DFT results

hexagonal MoRu2 in P-6m2, no. 187 | HSE06 | unit-cell volume (Z = 2): 83.39 Å³
SrPtZnAl2 in I4mm | r2SCAN | unit cell volume: 202.7 Å³ | number of formula units Z: 2
Ti2Nb3Rh3C in P63/mcm | r2SCAN | unit cell volume (18 atoms): 265.7 Å³
orthorhombic Zn4SSeTe2 in Pmm2, no. 25 | PET-MAD-S 1.6 (machine-learned potential) | cell volume V: 164.1 Å³ | number of formula units Z: 1
CaLaRhPt in Amm2 | HSE06 | volume of the unit cell: 186.8 Å³ | number of atoms in the cell: 8
gahnite (ZnAl2O4) | r2SCAN+D3 | conventional cell volume: 522.5 Å³ | number of formula units Z: 8
trigonal Rb3Mg2SnF9 in P-3m1, no. 164 | r2SCAN | unit-cell volume: 231.2 Å³ | number of atoms in the cell: 15
tetragonal Sr2Ni3PtSb4 in P-4m2, no. 115 | r2SCAN | cell volume: 212.7 Å³ | number of formula units Z: 1 | volume per atom: 21.27 Å³